DFT results

At the r²SCAN linear response, mean field level, PbReO3 (space group Pm-3m) shows a Néel temperature in the mean-field approximation (linear response) of 1297 K.